DFT results

With HISS, we obtain for Ge5C (No. 4) (remark: doubtful: it relaxed to a cell whose proportions differ from the given one's by over 8%) a volume of the conventional unit cell (Z = 2) of 202.1 Å³.